DFT results

With r²SCAN, we obtain for Pu$_{2}$AsS (R$\bar{3}$m, no. 166) an energy above the convex hull of 13 meV atom⁻¹, an E$_{coh}$ of 4.88 eV/atom, a density of states at the Fermi energy of 1.69 per eV per atom, a band value of the electronic specific heat coefficient of 15.92 mJ/(mol K²), a D$_{calc}$ of 10.21 g cm⁻³ and a formation energy with SOC of -1.784 eV/atom.